Calculated properties

Sc5SbSe4 (Immm) by the bands' velocities (r2SCAN, with PBEsol's spin-orbit correction) → plasma energy ħω_p (r2SCAN) 4.67 eV